{"formula": "orthorhombic Ca2Pd3O5", "sg": "Cmmm", "xc": "DFT (r2SCAN)", "unit cell volume [Å³]": 1914, "number of formula units Z": 16}